Simulation summary

Cl3H9N3Rh (P2_1/m)
functional: r²SCAN+rVV10 shifted to the HSE06 gap
direct-transition absorption onset at α = 1 × 10⁴ cm⁻¹: 4.49 eV
calculated energy difference ΔE (absorption onset minus band gap): 0.13 eV
direct-transition absorption onset at α = 10 × 10⁴ cm⁻¹: 4.66 eV
optical absorption coefficient for vertical transitions at a wavelength of 589 nm: 0.00 per μm
ideal solar conversion efficiency of a 0.5 micron thick PV cell without phonon-assisted absorption: 0.0 %

C10H8N6 (P21/c)
functional: r²SCAN+rVV10 shifted to the HSE06 gap
direct-transition absorption onset at α = 1 × 10⁴ cm⁻¹: 4.18 eV
calculated energy difference ΔE (absorption onset minus band gap): 0.33 eV
direct-transition absorption onset at α = 10 × 10⁴ cm⁻¹: 4.21 eV
optical absorption coefficient for vertical transitions at a wavelength of 589 nm: 0.00 per μm
ideal solar conversion efficiency of a 0.5 micron thick PV cell without phonon-assisted absorption: 0.0 %